First-principles data

Compound	Method	Remark	Result
LiCl (100)/Cs₂PtCl₆ (111) interface, lattice match 2	r2SCAN+rVV10	-	work of separation 0.203 J/m²; smallest cross-interface atomic separation 3.04 angstrom; interface dipole Δ 0.202 eV
VNi₃ (112)/SnWO₄ (110) interface	r2SCAN+rVV10	this method failed a lab check: work of separation	work of separation 1.45 J/m²
Sn (100)/PdGe (011) interface	r2SCAN+rVV10	-	work of separation 1.36 J/m²; smallest cross-interface atomic separation 2.69 angstrom; work function of the film minus that of the substrate -0.641 eV
TaS₃ (101̄)/TaO₂ (110) interface	r2SCAN+rVV10	-	work of separation 0.72 J/m²; smallest cross-interface atomic separation 2.36 angstrom
PtGe₂ (101)/ScPdSb (100) interface	r2SCAN+rVV10	this method failed a lab check: work of separation	work of separation 2.07 J/m²
Mo₃B₂ (100)/CaSnF₆ (011̄2) interface	r2SCAN+rVV10	this method failed a lab check: work of separation	work of separation 1.23 J/m²
Al (100)/CuGaO₂ (011̄2) interface	r2SCAN+rVV10	this method failed a lab check: work of separation	work of separation 1.30 J/m²
Fm-3m PbSe(100) on F-43m ZnTe(100), fit 2	r2SCAN+rVV10	-	work of separation 0.607 J/m²; smallest cross-interface atomic separation 2.49 angstrom; interface dipole Δ -0.684 eV
Fm-3m Pd(111) on Pmn21 WTe2(001)	r2SCAN+rVV10	-	work of separation 1.61 J/m²; smallest cross-interface atomic separation 2.59 angstrom; work function of the film minus that of the substrate 0.726 eV
Nb₂C (201)/TiTc (100) interface	r2SCAN+rVV10	-	work of separation 6.10 J/m²; smallest cross-interface atomic separation 2.00 angstrom; work function of the film minus that of the substrate -0.288 eV
TmIn₃ (100)/Ti₂AlN (101̄0) interface	r2SCAN+rVV10	-	work of separation 1.69 J/m²; smallest cross-interface atomic separation 2.57 angstrom; work function of the film minus that of the substrate -0.471 eV
P63/mmc Ru(10-10) on Pm-3m NbO(100)	r2SCAN+rVV10	-	work of separation 5.37 J/m²; smallest cross-interface atomic separation 2.38 angstrom; work function of the film minus that of the substrate 1.39 eV
hexagonal NbN (101̄0)/Hf₃Al₃C₅ (0001) interface	r2SCAN+rVV10	-	work of separation 3.46 J/m²; smallest cross-interface atomic separation 1.90 angstrom; work function of the film minus that of the substrate 2.35 eV
Fe₂B (211)/BaB₂Se₆ (001) interface	r2SCAN+rVV10	this method failed a lab check: work of separation	work of separation 1.43 J/m²
YNiBi (110)/LiZnP (110) interface	r2SCAN+rVV10	-	work of separation 1.09 J/m²; smallest cross-interface atomic separation 2.30 angstrom; interface dipole Δ 0.06 eV
Al (111)/TaB₂ (0001) interface, lattice match 4	r2SCAN+rVV10	-	work of separation 4.03 J/m²; smallest cross-interface atomic separation 2.63 angstrom; work function of the film minus that of the substrate -0.877 eV